| Compound | Symmetry | System | Theory | Remark | Result |
|---|---|---|---|---|---|
| Zr2ZnN | Cmcm | (021) surface, ending in ZrZn over N | r²SCAN | - | work function φ 3.77 eV |
| Sc4SrZn5 | P4/mmm | - | r²SCAN | - | intensity reflection coefficient at 450 nm 49 %; intensity reflection coefficient at 550 nm 49 %; intensity reflection coefficient at 633 nm 51 %; intensity reflection coefficient at 650 nm 51 % |
| amorphous (HfO2)0.571(SiO2)0.254(Al2O3)0.058(TiO2)0.116 | - | - | r²SCAN+rVV10 | a learned potential made the glass | high-frequency dielectric constant 3.69; static dielectric constant 13.8 |
| Bi2FeHf4 | I4/mcm | - | r²SCAN | - | PDOS(E_F) of hafnium 5d orbitals per eV per atom of Hf 0.72; PDOS(E_F) of iron 3d orbitals per eV per atom of Fe 0.84; PDOS(E_F) of bismuth 6s orbitals per eV per atom of Bi 0.007; PDOS(E_F) of bismuth 6p orbitals per eV per atom of Bi 0.076 |
| InSb3Sn2 | I4/mmm | - | r²SCAN+rVV10 | - | bulk elastic modulus 60 GPa |
| Ba2InRh2 | C2/c | - | r²SCAN | - | modulus of elasticity in shear 19.4 GPa; Young's modulus E 52.0 GPa; lateral contraction ratio ν 0.34; mass density 7.34 g/cm^3; modulus of hydrostatic compression 52.6 GPa; universal elastic anisotropy index 0.22 |
| BrCuHO | P-1 | - | r²SCAN+rVV10 | - | mass density 4.52 g/cm^3; energy relative to the most stable decomposition products 13 meV/atom; E_coh 3.45 eV per atom |
| GdMoNaO6Ti | P21 | - | r²SCAN+U, with HSE06's ε∞ | - | highest Γ-point phonon frequency including LO–TO splitting 772 cm^-1; greatest of the three principal refractive indices 2.69 |